Calculated properties

In₄Ga₂PNAs₄ [C222]
functional: revPBE+D3(BJ)
remark: doubtful: it includes the strain energy of another functional's geometry
alloy formation enthalpy from the I4̄m2 parent compounds In₂GaPAs₂ and In₂GaNAs₂: -7.504 meV per atom